Computed values

crystal; symmetry; functional; result
La2PtO4; I4/mmm; r²SCAN; unit cell volume (14 atoms) 209.7 Å³
SrRu2GeAs; I4mm; SCAN+rVV10; "unit cell volume 188.1 Å³; number of atoms in the cell 10; volume per atom 18.81 Å³"
tetragonal Sn6Rh4Sc; I-42m, No. 121; r²SCAN; "unit cell volume 456.7 Å³; number of atoms in the cell 22"
anti-PbCl2-type Cs2S; -; r²SCAN; "unit cell volume (12 atoms) 488.5 Å³; volume per atom 40.71 Å³"
tetragonal Ir8ReMn; P4/m, No. 83; HSE06; "unit cell volume 141.0 Å³; number of atoms in the cell 10"
KNbSe2; P-6m2; r2SCAN+rVV10; "unit cell volume 90.12 Å³; number of atoms in the cell 4; volume per atom 22.53 Å³"
Fe5Sn; P-3m1; PBEsol; "unit cell volume 74.44 Å³; number of formula units Z 1; volume per atom 12.41 Å³"
tetragonal Pd2Ge; P4/nmm, No. 129; PET-MAD-S 1.6 (machine-learned potential); "unit cell volume 92.74 Å³; number of formula units Z 2"